* rhombohedral Ti₂SbS (R3m): DFT-r2SCAN number of 3p electrons per sulfur atom in filled states 4.5, occupied S 3p band centre relative to EF -6.37 eV
* tetragonal BaSrCu₂O₄ (P4/mmm): DFT-r2SCAN B0 118 GPa